DFT results

crystal & space group & functional & result \\
\hline
Ta2MoB6 & P6/mmm & r2SCAN & maximum local magnetic moment 0.31 μ_B; magnetic polarization J 0.06 T; abs((N_↑ − N_↓)/(N_↑ + N_↓)) at EF 3 %; energy by which FM order is favored over the best competing order -3 meV per magnetic atom \\
ZrMoPd6 & P4/mmm & r2SCAN & maximum local magnetic moment 0.97 μ_B; magnetic polarization J 0.00 T; abs((N_↑ − N_↓)/(N_↑ + N_↓)) at EF 0.0 %; energy by which FM order is favored over the best competing order -15 meV per magnetic atom \\
TlMoCl6 & P-31m & r2SCAN+U+rVV10 & maximum local magnetic moment 2.16 μ_B; magnetic polarization J 0.00 T; energy by which FM order is favored over the best competing order -9.9 meV per magnetic atom \\
iron oxybromide (FeOBr) & Pca2_1 & r2SCAN+rVV10 & maximum local magnetic moment 3.53 μ_B; magnetic polarization J 0.00 T; energy by which FM order is favored over the best competing order -293.7 meV per magnetic atom \\
Ni4FeO5 & C2/m & r2SCAN+U & maximum local magnetic moment 3.37 μ_B; magnetic polarization J 0.00 T; energy by which FM order is favored over the best competing order -101 meV per magnetic atom \\
antiperovskite Fe3SnC & Pm-3m & r2SCAN & maximum local magnetic moment 2.20 μ_B; magnetic polarization J 0.00 T; abs((N_↑ − N_↓)/(N_↑ + N_↓)) at EF 0.0 %; energy by which FM order is favored over the best competing order -63 meV per magnetic atom \\
Ca2FeCdSn2 & P4/nmm & r2SCAN & maximum local magnetic moment 3.02 μ_B; magnetic polarization J 0.00 T; abs((N_↑ − N_↓)/(N_↑ + N_↓)) at EF 0.0 %; energy by which FM order is favored over the best competing order -219 meV per magnetic atom \\
KBaMnFe3O7 & P6_3 & r2SCAN+U & maximum local magnetic moment 4.17 μ_B; magnetic polarization J 0.00 T; energy by which FM order is favored over the best competing order -237 meV per magnetic atom \\
NbCrSi & P-62m & r2SCAN & maximum local magnetic moment 2.36 μ_B; magnetic polarization J 0.58 T; abs((N_↑ − N_↓)/(N_↑ + N_↓)) at EF 29 %; energy by which FM order is favored over the best competing order 46 meV per magnetic atom \\
CsMnO2(OH) & Cmcm & r2SCAN+U & maximum local magnetic moment 2.52 μ_B; magnetic polarization J 0.00 T; energy by which FM order is favored over the best competing order -64 meV per magnetic atom \\
Fe7RhH & Pmm2 & r2SCAN & maximum local magnetic moment 3.14 μ_B; magnetic polarization J 2.33 T; abs((N_↑ − N_↓)/(N_↑ + N_↓)) at EF 35 %; energy by which FM order is favored over the best competing order 38 meV per magnetic atom \\
FeCo3H & Pm-3m & PBE & maximum local magnetic moment 2.79 μ_B; magnetic polarization J 1.70 T; abs((N_↑ − N_↓)/(N_↑ + N_↓)) at EF 67 %; energy by which FM order is favored over the best competing order 93 meV per magnetic atom \\